* InSc$_{3}$Y$_{2}$N$_{6}$ (space group Cm): PBE volume of the conventional unit cell 309.1 Å³, number of formula units Z 2, volume per atom 12.88 Å³
* Co$_{7}$Ru (space group Cmm2): PET-OMat-S (machine-learned potential) volume of the conventional unit cell 178.3 Å³, number of atoms in the cell 16
* Co$_{4}$ZrSi$_{2}$ (space group P4$_{2}$/mnm): r²SCAN volume of the conventional unit cell 176.8 Å³, number of atoms in the cell 14, volume per atom 12.63 Å³
* Sc2O3 (space group Pbcn): r²SCAN volume of the conventional unit cell (Z = 4) 225.8 Å³
* TiZr$_{2}$HfN$_{4}$ (space group Cmmm): PET-OMAD-S (machine-learned potential) volume of the conventional unit cell (16 atoms) 178.0 Å³
* Sn$_{2}$Au$_{2}$ScY (space group P$\bar{4}$m2): r2SCAN+rVV10 volume of the conventional unit cell 141.1 Å³, number of formula units Z 1
* dolomite-type BaTi(BO3)2 (space group R-3): r²SCAN volume of the conventional unit cell (hexagonal axes, Z = 3) 360.9 Å³
* Al$_{3}$Ru$_{2}$Ti (space group Pm): r²SCAN volume of the conventional unit cell 88.03 Å³, number of atoms in the cell 6
* Os$_{2}$PO$_{5}$ (space group I4$_{1}$/amd): PBEsol volume of the conventional unit cell 371.3 Å³, number of atoms in the cell 32
* CoMo$_{2}$Ta$_{3}$ (space group P4/mmm): HSE06 volume of the conventional unit cell 94.58 Å³, number of atoms in the cell 6
* SnGa$_{3}$Mg$_{3}$ (space group P6$_{3}$/m): r²SCAN volume of the conventional unit cell 281.7 Å³, number of atoms in the cell 14, volume per atom 20.12 Å³
* Pt$_{5}$Fe (space group P4/mmm): PBEsol volume of the conventional unit cell 86.82 Å³, number of formula units Z 1
* Bi$_{2}$O$_{3}$ (space group R$\bar{3}$c): r2SCAN+D4 volume of the conventional unit cell (hexagonal axes) 477.3 Å³, number of formula units Z 6
* Bi$_{8}$PdPt$_{3}$ (space group R$\bar{3}$): MACE-MPA-0 (machine-learned potential) volume of the conventional unit cell (hexagonal axes) 956.8 Å³, number of atoms in the cell 36
* YAuGa (space group Pnma): r²SCAN volume of the conventional unit cell 246.6 Å³, number of atoms in the cell 12, volume per atom 20.55 Å³
* Cu2PdO3 (space group Cccm): r2SCAN+U volume of the conventional unit cell 271.9 Å³, number of formula units Z 4